Simulation summary

Ta2Nb2V3C7 (space group R-3m) / mBEEF / density of states within about 0.4 eV of the Fermi level: 0.459 states/eV per atom
Y3Ag3Al7Ge (space group P-1), middle pair / GGA-PBEsol / density of states within about 0.4 eV of the Fermi level: 0.399 states/eV per atom / interaction energy of the pair (negative for attraction): -0.042 eV
YTeO (space group Cmce) / r²SCAN / density of states within about 0.4 eV of the Fermi level: 0.184 states/eV per atom
Ni2GaO4 (space group I41/amd) / r²SCAN / density of states within about 0.4 eV of the Fermi level: 0.401 states/eV per atom / spin polarisation near the Fermi level: 95.51 % / largest spin moment on one atom: 1.353 μB